DFT results

At the r2SCAN+U level, a (021)-oriented surface of Ni3Se4O10Cl2 (C2/m) (top layer O (out of SeO), then Se (out of SeO) and NiO2Cl) shows an unoccupied surface-state depth (Ec − Ess) of 0.35 eV and a directionally averaged tensile surface stress of 0.5 N/m.

According to RPA@PBEsol, MnCu2Ga (Fm-3m) (relaxed from I4/mmm) (remark: doubtful: it includes the strain energy of another functional's geometry) has a ΔE (vs. Fm-3m phase) of -8.35 meV atom⁻¹.

At the r2SCAN level, Ti7TaC8 (Fm-3m) shows a mean coefficient of linear thermal expansion at 1000 K of 7.9 ×10⁻⁶ K⁻¹ and a mean coefficient of linear thermal expansion at 1300 K of 8.1 ×10⁻⁶ K⁻¹.

According to PET-OMat-S (machine-learned potential), ZrTiFeAl3 (R3m) has a highest Γ-point phonon frequency of the simulation cell of 481.9 cm^-1 and a mixing energy relative to Zr2FeAl3 and Ti2FeAl3 in the R-3m structure of 5.360 meV atom⁻¹.